First-principles data

With r2SCAN+rVV10, we obtain for SbN2F5 [Immm] a unit-cell volume of 260.3 Å³ and a number of formula units Z of 2.
Calculations on Ti6Ni5Rh [C2/m] with DFT-r2SCAN yield a unit-cell volume (Z = 2) of 325.2 Å³.
Calculations on Si3C2Ge [I-4m2] with DFT-r2SCAN yield a unit-cell volume of 164.8 Å³, a number of formula units Z of 2 and a volume per atom of 13.73 Å³.
Calculations on rhombohedral arsenic with PET-OMAD-S (machine-learned potential) yield a unit-cell volume (hexagonal axes, 6 atoms) of 124.3 Å³.
Calculations on Ta₅Ge [Pm] with DFT-r2SCAN yield a unit-cell volume of 526.8 Å³ and a number of atoms in the cell of 30.
Calculations on Ag₃Cu₂NiSb₂ [R3m] with DFT (LDA) yield a unit-cell volume (hexagonal axes) of 385.4 Å³, a number of formula units Z of 3 and a volume per atom of 16.06 Å³.
Calculations on Na2Ag3MgTe4 [P-3m1] with DFT-r2SCAN yield a unit-cell volume of 556.4 Å³ and a number of formula units Z of 2.
Calculations on Sc5InAl2O12 [P1] with DFT-r2SCAN yield a unit-cell volume (Z = 1) of 222.6 Å³.
With PET-OMat-S (machine-learned potential), we obtain for PbHgSTe [P3m1] a unit-cell volume of 143.4 Å³ and a number of atoms in the cell of 4.
With DFT-r2SCAN, we obtain for Ir2SbAsTe2 [Pc] a unit-cell volume of 254.2 Å³ and a number of atoms in the cell of 12.
Calculations on Mg8Pb3Si [Pm-3m] with DFT-PBEsol yield a unit-cell volume of 300.3 Å³, a number of atoms in the cell of 12 and a volume per atom of 25.03 Å³.
Calculations on Sc₃Co₂Ni [P4/mmm] with r2SCAN+rVV10 yield a unit-cell volume (Z = 1) of 92.31 Å³ and a volume per atom of 15.39 Å³.